{"formula": "BeSnAsP", "sg": "Cc", "xc": "HSE06 + SOC", "electrical conductivity per relaxation time σ/τ of the undoped material at 900 K [×10¹⁸ per Ω m s]": 0.0018}
{"formula": "CdTa2O6", "sg": "Imm2", "xc": "PBEsol", "directionally averaged hole effective mass (harmonic mean) [m₀]": 1.928, "VRH shear modulus G [GPa]": 85.68, "Young's modulus E in the Hill approximation [GPa]": 221.8, "VRH Poisson's ratio": 0.294, "speed of sound (longitudinal, polycrystalline) [km s⁻¹]": 5.977}
{"formula": "Ag7Nb(SO4)6", "sg": "R-3", "xc": "r2SCAN", "calculated bandgap energy [eV]": 1.9}
{"formula": "titanium orthosilicate", "sg": "F-43m", "case": "terbium replacing titanium, in the growth that favours it most", "xc": "r2SCAN with HSE06 band edges", "remark": "further charges may be stable", "formation energy with the Fermi level at midgap [eV]": 1.71}
{"formula": "Cs2SeS2", "sg": "Cmc21", "xc": "r2SCAN+rVV10", "electron band mass [m₀]": 0.61}
{"formula": "YZrRu6B4", "sg": "Pmmm", "xc": "r2SCAN", "zz component of the Y electric-field-gradient tensor in its principal axis system [×10²¹ V/m²]": 11.0, "quadrupole asymmetry parameter for yttrium": 0.15, "zz component of the Zr electric-field-gradient tensor in its principal axis system [×10²¹ V/m²]": 4.40, "quadrupole asymmetry parameter for zirconium": 0.72, "magnitude of C_Q(Zr) [MHz]": 18.7, "highest nuclear quadrupole resonance frequency of zirconium [MHz]": 5.19}
{"formula": "VAg", "sg": "P21/m", "xc": "MACE-MPA-0 (machine-learned potential)", "remark": "doubtful", "ΔH_f [eV/atom]": 0.2}
{"formula": "cuprous oxide", "sg": "Imma", "xc": "r2SCAN", "calculated bandgap energy [eV]": 0.0, "measured": "Cu2O (phase not stated): band gap 2.17 eV (4.2 K, series limit of yellow excitons, exciton absorption series)"}